{"compound": "tetragonal C4GeSi3Sn2", "space_group": "No. 119", "method": "TM", "unit-cell volume [Å³]": 282.3, "number of formula units Z": 2}
{"compound": "orthorhombic CuFO2", "space_group": "No. 20", "method": "PBEsol", "unit-cell volume (16 atoms) [Å³]": 166.3}
{"compound": "hexagonal zinc sulfide", "space_group": "No. 186", "method": "SevenNet-0 (machine-learned potential)", "unit-cell volume [Å³]": 566.9, "number of formula units Z": 14}
{"compound": "tetragonal Cd3Se4Sn", "space_group": "No. 121", "method": "r2SCAN", "unit-cell volume [Å³]": 497.4, "number of formula units Z": 2}
{"compound": "rhombohedral C3Ga8N4", "space_group": "No. 166", "method": "r2SCAN", "unit-cell volume (hexagonal axes) [Å³]": 537.8, "number of formula units Z": 3, "volume per atom [Å³]": 11.95}
{"compound": "tetragonal CaIn2Ir4Sn4", "space_group": "No. 121", "method": "r2SCAN", "unit-cell volume (22 atoms) [Å³]": 473.0, "volume per atom [Å³]": 21.50}
{"compound": "orthorhombic MoSi6W2", "space_group": "No. 21", "method": "r2SCAN", "unit-cell volume [Å³]": 241.0, "number of formula units Z": 2}
{"compound": "orthorhombic carbon disulfide", "space_group": "No. 64", "method": "rVV10", "unit-cell volume [Å³]": 295.1, "number of atoms in the cell": 12, "volume per atom [Å³]": 24.59}
{"compound": "monoclinic O5Sr3Ti", "space_group": "No. 5", "method": "r2SCAN", "unit-cell volume (36 atoms) [Å³]": 524.5, "volume per atom [Å³]": 14.57}
{"compound": "trigonal AlBeCaSbSi", "space_group": "No. 156", "method": "r2SCAN", "unit-cell volume [Å³]": 108.5, "number of formula units Z": 1}
{"compound": "SiC", "space_group": "Amm2", "method": "non-SCC DFTB (tight binding)", "unit-cell volume [Å³]": 181.2, "number of atoms in the cell": 16, "volume per atom [Å³]": 11.33}
{"compound": "orthorhombic BLiRh", "space_group": "No. 70", "method": "r2SCAN", "unit-cell volume (48 atoms) [Å³]": 576.0}
{"compound": "cubic BiFrN2", "space_group": "No. 227", "method": "LDA+SOC", "unit-cell volume [Å³]": 846.3, "number of atoms in the cell": 32, "volume per atom [Å³]": 26.45}
{"compound": "LiAgB2S4", "space_group": "I-4", "method": "r2SCAN", "unit-cell volume (16 atoms) [Å³]": 248.3}
{"compound": "monoclinic Al3As2InP2", "space_group": "No. 8", "method": "PBEsol", "unit-cell volume (16 atoms) [Å³]": 364.3}
{"compound": "tetragonal BaCu4O4Sr", "space_group": "No. 119", "method": "r2SCAN", "unit-cell volume [Å³]": 312.5, "number of formula units Z": 2, "volume per atom [Å³]": 15.63}